Computed values

## Ge2P2S6 (Pc)
r²SCAN+rVV10 results
bulk modulus: 18 GPa

## Sc2OSe2 (P21/c)
r2SCAN meta-GGA results
bulk modulus: 90 GPa

## Sr4TcO6 (R-3c)
r2SCAN meta-GGA results
bulk modulus: 103 GPa

## RuSi2 (P4/mmm)
r2SCAN meta-GGA results
bulk modulus: 192 GPa

## ZrNbO4 (I41md)
r2SCAN meta-GGA results
bulk modulus: 223 GPa

## perovskite LiEuH3
r2SCAN meta-GGA results
bulk modulus: 49 GPa

## Sc2Ni4ZnGe3 (P-4m2)
r2SCAN meta-GGA results
bulk modulus: 139 GPa

## BaSrHfFePN2H (P4/nmm)
r2SCAN meta-GGA results
bulk modulus: 74 GPa

## MgPd7Si2 (I4/mmm)
r2SCAN meta-GGA results
bulk modulus: 161 GPa

## Ca2Pt4Ge3 (Cmce)
r2SCAN meta-GGA results
bulk modulus: 129 GPa

## BaWF7 (P21/c)
r²SCAN+U results
bulk modulus: 24 GPa

## TaWNb2Si4Sb4 (I4mm)
PET-OMat-S (machine-learned potential) results
bulk modulus: 131 GPa

## Sr2CuAl7 (P-4m2)
r2SCAN meta-GGA results
bulk modulus: 61 GPa

## Rb8Li8Mg7TiO16 (P1)
r2SCAN meta-GGA results
bulk modulus: 56 GPa

## RbZn(SO4)Cl (P21/c)
r2SCAN meta-GGA results
bulk modulus: 20 GPa

## Cs2Ni3S4 (P63/mmc)
r²SCAN+rVV10 results
bulk modulus: 32 GPa